Calculated properties

Ga₂Co₃La in P6/mmm, No. 191, (101̄0) surface plane, top layer a half layer of Co, then Co by DFT-r2SCAN -> directionally averaged tensile surface stress 0.3 N/m
Ni₇Zr₂ in C2/m, No. 12, (1 1 0) surface plane, top layer a half layer of Ni, then Zr, Ni and Ni by DFT-r2SCAN -> directionally averaged tensile surface stress 1.4 N/m
VInO₄-V, (1 1 1̄) surface plane, top layer 2 O, then O by DFT-r2SCAN -> directionally averaged tensile surface stress 2.2 N/m
AlCu₃ in P4/mmm, No. 123, (1 1 0) surface plane, top layer a half layer of Cu, then CuAl by DFT-r2SCAN -> directionally averaged tensile surface stress 2.0 N/m